Simulation summary

rhombohedral Sb (R-3m) | DFT (PBE) | volume of the conventional unit cell (hexagonal axes) 194.5 Å³ | number of atoms in the cell 6
Nb2Mo4Co7 (R3m, No. 160) | MACE-MPA-0 (machine-learned potential) | unit cell volume (hexagonal axes, Z = 3) 507.1 Å³